Simulation summary

Ag3P11 (space group Cm, No. 8)
functional: HSE06
calculated energy gap: 1.44 eV